First-principles data

We ran DFT-PBEsol on vanadium tantalum niobium carbide (V$_3$TaNb$_2$C$_6$) (P$\bar{6}$, no. 174) and found that its unit cell volume (12 atoms) is 132.7 Å³.
We ran MACE-MPA-0+D3(BJ) (machine-learned potential) on beta-cristobalite SiO2 (I-42d) and found that its cell volume is 178.1 Å³, its number of atoms in the cell is 12 and its volume per atom is 14.84 Å³.
When BaCr3O7 (Pmmn) is calculated with PBE+U, the cell volume V (22 atoms) is 334.2 Å³ and the volume per atom is 15.19 Å³.
We ran PET-MAD-S 1.6+D3(BJ) (machine-learned potential) on TiF$_2$Br$_2$ (Cmmm, no. 65) and found that its volume of the conventional unit cell (10 atoms) is 243.4 Å³ and its volume per atom is 24.34 Å³.
We ran DFT-r2SCAN on zirconium gold carbide (Zr$_3$AuC) (Cmcm, no. 63) and found that its unit cell volume is 363.0 Å³ and its number of atoms in the cell is 20.
We ran DFT-PBEsol on lanthanum yttrium oxide (La$_3$YO$_6$) (P3m1, no. 156) and found that its unit-cell volume (Z = 1) is 153.0 Å³ and its volume per atom is 15.30 Å³.
When Sr3Ca2O5 (P-3m1) is calculated with DFT-r2SCAN, the unit cell volume is 946.8 Å³ and the number of formula units Z is 6.
We ran r²SCANh on sodium silver gold sulfide (Na$_2$AgAuS$_2$) (C2/m, no. 12) and found that its unit cell volume is 259.1 Å³ and its number of atoms in the cell is 12.
When Li$_2$TeO$_3$ (lithium tellurite) (C2/c, no. 15) is calculated with r²SCAN+rVV10, the volume of the unit cell is 630.7 Å³ and the number of atoms in the cell is 48.
We ran SG4 on the Lu-Pt compound LuPt (Cmcm, no. 63) and found that its conventional cell volume is 163.3 Å³ and its number of atoms in the cell is 8.
When barium aluminum silicide (BaAl$_2$Si$_2$) (P$\bar{3}$m1, no. 164) is calculated with DFT-PBE, the volume of the conventional unit cell is 121.8 Å³ and the number of atoms in the cell is 5.
We ran DFT-r2SCAN on rubidium thallium fluoride (Rb$_5$TlF$_6$) (C2/m, no. 12) and found that its cell volume (Z = 2) is 533.0 Å³ and its volume per atom is 22.21 Å³.
When ordered In$_{0.625}$Ga$_{0.375}$Bi (C2/m, no. 12) is calculated with DFT-HSE06, the unit cell volume (32 atoms) is 920.5 Å³ and the volume per atom is 28.76 Å³.
We ran DFT-PBEsol on strontium aluminum oxide (Sr$_3$AlO) (Pm$\bar{3}$m, no. 221) and found that its conventional cell volume (5 atoms) is 134.1 Å³.
When B2 CoGa (Pm$\bar{3}$m, no. 221) is calculated with LAK, the unit-cell volume is 24.02 Å³ and the number of formula units Z is 1.
When Ta$_3$NbAs$_4$P$_4$ (P1, no. 1) is calculated with DFT-r2SCAN, the unit cell volume is 205.3 Å³ and the number of formula units Z is 1.